First-principles data

| formula | space group | method | result |
|---|---|---|---|
| Ba2Cu2Zn15 | R-3m | r²SCAN | unscreened Drude plasma energy 4.16 eV; minimum unscreened plasma energy over polarizations 3.81 eV; lowest plasmon frequency 11.38 eV; −ε′/ε″ (633 nm) 0.49; total solar absorptance of an opaque surface 27 %; daylight transmission at 10 nm thickness 17 % |
| MnRhAl2 | P4/mmm | r²SCAN | unscreened Drude plasma energy 5.14 eV; minimum unscreened plasma energy over polarizations 4.44 eV; lowest plasmon frequency 19.38 eV; −ε′/ε″ (633 nm) 0.05; total solar absorptance of an opaque surface 45 %; daylight transmission at 10 nm thickness 33 % |
| ordered Ba2SeI0.5Br0.5 | P2/m | r²SCAN+rVV10 | unscreened Drude plasma energy 3.41 eV; minimum unscreened plasma energy over polarizations 3.31 eV; lowest plasmon frequency 1.87 eV; width of the transparent region above the plasmon frequency 1.99 eV; total solar absorptance of an opaque surface 55 %; daylight transmission at 10 nm thickness 93 % |
| Mg3HfZr | P6_3mc | r²SCAN | unscreened Drude plasma energy 3.64 eV; minimum unscreened plasma energy over polarizations 2.68 eV; lowest plasmon frequency 13.71 eV; −ε′/ε″ (633 nm) 0.54; total solar absorptance of an opaque surface 31 %; daylight transmission at 10 nm thickness 22 % |
| TiRhIrGe | I-4m2 | r²SCAN | unscreened Drude plasma energy 2.66 eV; minimum unscreened plasma energy over polarizations 1.84 eV; lowest plasmon frequency 16.68 eV; total solar absorptance of an opaque surface 46 %; daylight transmission at 10 nm thickness 17 %; hyperbolic bandwidth 0.00 eV |
| Sc5Zn24 | I-43m | r²SCAN | unscreened Drude plasma energy 3.04 eV; lowest plasmon frequency 12.97 eV; −ε′/ε″ (633 nm) 0.19; total solar absorptance of an opaque surface 35 %; daylight transmission at 10 nm thickness 18 %; average interband ε₂ between 800 and 2500 nm 55 |
| LaMn2Si2 | I4/mmm | r²SCAN | unscreened Drude plasma energy 2.45 eV; minimum unscreened plasma energy over polarizations 2.21 eV; lowest plasmon frequency 14.83 eV; total solar absorptance of an opaque surface 52 %; daylight transmission at 10 nm thickness 20 %; hyperbolic bandwidth 0.00 eV |
| YNi2Ga2 | I4/mmm | r²SCAN | unscreened Drude plasma energy 4.94 eV; minimum unscreened plasma energy over polarizations 4.84 eV; lowest plasmon frequency 14.47 eV; −ε′/ε″ (633 nm) 0.43; total solar absorptance of an opaque surface 37 %; daylight transmission at 10 nm thickness 39 % |
| ZrCuAl | P-62m | r²SCAN | unscreened Drude plasma energy 1.95 eV; lowest plasmon frequency 15.94 eV; total solar absorptance of an opaque surface 42 %; daylight transmission at 10 nm thickness 20 %; hyperbolic bandwidth 0.00 eV; average interband ε₂ between 800 and 2500 nm 42 |
| Ca3Y3MgTe8 | R-3m | r²SCAN+rVV10 | unscreened Drude plasma energy 2.33 eV; minimum unscreened plasma energy over polarizations 2.21 eV; lowest plasmon frequency 0.84 eV; interband absorption edge 1.10 eV; width of the transparent region above the plasmon frequency 0.26 eV; total solar absorptance of an opaque surface 75 % |
| CaPdGa2 | Cmcm | r²SCAN | unscreened Drude plasma energy 5.32 eV; minimum unscreened plasma energy over polarizations 4.60 eV; lowest plasmon frequency 13.00 eV; −ε′/ε″ (633 nm) 0.34; total solar absorptance of an opaque surface 37 %; daylight transmission at 10 nm thickness 31 % |
| Au3GaSn | P2_1/m | r²SCAN | unscreened Drude plasma energy 5.93 eV; minimum unscreened plasma energy over polarizations 4.97 eV; lowest plasmon frequency 11.67 eV; −ε′/ε″ (633 nm) 0.79; total solar absorptance of an opaque surface 27 %; daylight transmission at 10 nm thickness 22 % |
| YRh2Si4 | Pnma | r²SCAN | unscreened Drude plasma energy 3.36 eV; minimum unscreened plasma energy over polarizations 1.79 eV; lowest plasmon frequency 19.29 eV; total solar absorptance of an opaque surface 50 %; daylight transmission at 10 nm thickness 23 %; hyperbolic bandwidth 0.00 eV |
| LaAg2SnSe4 | P2/m | r²SCAN+rVV10 | unscreened Drude plasma energy 3.04 eV; minimum unscreened plasma energy over polarizations 2.53 eV; lowest plasmon frequency 14.24 eV; total solar absorptance of an opaque surface 67 %; daylight transmission at 10 nm thickness 56 %; hyperbolic bandwidth 0.00 eV |
| HfCu9In2 | R-3m | r²SCAN | unscreened Drude plasma energy 4.40 eV; minimum unscreened plasma energy over polarizations 4.17 eV; lowest plasmon frequency 12.81 eV; −ε′/ε″ (633 nm) 0.74; total solar absorptance of an opaque surface 29 %; daylight transmission at 10 nm thickness 24 % |
| TaFeNiRh | Pmmm | r²SCAN | unscreened Drude plasma energy 3.88 eV; lowest plasmon frequency 15.89 eV; total solar absorptance of an opaque surface 41 %; daylight transmission at 10 nm thickness 10 %; hyperbolic bandwidth 0.00 eV; average interband ε₂ between 800 and 2500 nm 28 |